{"compound": "Fe8O9(OH)6", "space_group": "Pm", "method": "r2SCAN+U+rVV10", "cell volume (Z = 1) [Å³]": 260.7}
{"compound": "Cu6Hf2TiAs6", "space_group": "P-31m", "method": "PET-MAD-S 1.6 (machine-learned potential)", "cell volume (Z = 1) [Å³]": 248.4}
{"compound": "tetragonal AlB₂N₃", "space_group": "#119", "method": "r2SCAN", "cell volume (Z = 2) [Å³]": 87.53}
{"compound": "Ni2AgCuSn4", "space_group": "P2/m", "method": "r2SCAN", "cell volume [Å³]": 150.2, "number of formula units Z": 1}
{"compound": "tetragonal SrCa₅Cd₄", "space_group": "#123", "method": "r2SCAN", "cell volume [Å³]": 319.1, "number of formula units Z": 1}
{"compound": "tetragonal Cu₇CdIn₈Te₁₆", "space_group": "#82", "method": "HSEsol", "cell volume [Å³]": 1939, "number of formula units Z": 2, "volume per atom [Å³]": 30.29}
{"compound": "In4PAs3", "space_group": "I-42m", "method": "GFN1-xTB (tight binding)", "cell volume [Å³]": 442.5, "number of formula units Z": 2, "volume per atom [Å³]": 27.66}
{"compound": "orthorhombic PtAsS", "space_group": "#31", "method": "r2SCAN+rVV10", "cell volume [Å³]": 109.9, "number of formula units Z": 2}
{"compound": "orthorhombic Sr₂CaTi₃O₉", "space_group": "#42", "method": "r2SCAN", "cell volume [Å³]": 1402, "number of formula units Z": 8, "volume per atom [Å³]": 11.68}
{"compound": "trigonal AgSb₂AlSe₅", "space_group": "#156", "method": "LDA", "cell volume (Z = 1) [Å³]": 202.3}
{"compound": "triclinic AlCr₁₂Rh₇O₄₈", "space_group": "#1", "method": "r2SCAN+U", "cell volume [Å³]": 937.0, "number of formula units Z": 1, "volume per atom [Å³]": 13.78}
{"compound": "orthorhombic CsAsSeS₅", "space_group": "#31", "method": "r2SCAN+rVV10", "cell volume [Å³]": 470.4, "number of atoms in the cell": 16}